At the QSGW with the vertex level, CaCd(CO3)2 (R-3, No. 148) shows a band gap by QSGW with the vertex of 7.83 eV and a least direct gap by QSGW with the vertex of 8.71 eV.